Simulation summary

Formula, Space group, Theory, Result
tetragonal Ni3Tl, I4/mmm, r2SCAN+rVV10, volume of the unit cell 238.1 Å³; number of atoms in the cell 16
orthorhombic AuCNS, Pnnm, PET-OMAD-S+D3(BJ) (machine-learned potential), volume of the unit cell 279.3 Å³; number of atoms in the cell 16
ScHF, F-43m, SevenNet-0 (machine-learned potential), conventional cell volume 137.5 Å³; number of formula units Z 4
tetragonal Cs2SrCdBr6, I4/m, r2SCAN+rVV10, volume of the unit cell 729.0 Å³; number of atoms in the cell 20; volume per atom 36.45 Å³
monteponite (cadmium(II) oxide), -, rev-vdW-DF2, unit cell volume (8 atoms) 106.8 Å³; volume per atom 13.34 Å³
triclinic KSbSe2, P-1, DFT (LDA), unit cell volume (16 atoms) 449.4 Å³; volume per atom 28.09 Å³
hexagonal Bi2Ta3Nb3S12, P-62m, hybrid DFT (HSE06), volume of the unit cell 410.4 Å³; number of formula units Z 1
triclinic SiGeO4, P1, DFT-PBEsol, volume of the conventional unit cell 190.0 Å³; number of formula units Z 2; volume per atom 15.83 Å³
monoclinic LiAsSe2, C2/m, DFT-PBEsol, cell volume (16 atoms) 328.6 Å³
NbMnFe4, P63mc, SevenNet-0 (machine-learned potential), conventional cell volume 149.2 Å³; number of atoms in the cell 12; volume per atom 12.43 Å³
MgCdHg3Se5, Imm2, DFT-PBEsol, unit-cell volume 562.7 Å³; number of atoms in the cell 20
monoclinic Zn4HfN4, P2/c, DFT (r2SCAN), unit cell volume 216.5 Å³; number of formula units Z 2; volume per atom 12.03 Å³
CrWCu2Al2, P4mm, DFT (r2SCAN), cell volume (Z = 1) 79.22 Å³
monoclinic AmBrCl2, Pm, r2SCAN+rVV10, unit cell volume 208.6 Å³; number of atoms in the cell 8
monoclinic BaCoWO6, C2, r2SCAN+U, volume of the unit cell 256.9 Å³; number of atoms in the cell 18; volume per atom 14.27 Å³
rhombohedral barium hexafluoroplumbate, R-3m, DFT (r2SCAN), unit cell volume (hexagonal axes) 380.4 Å³; number of atoms in the cell 24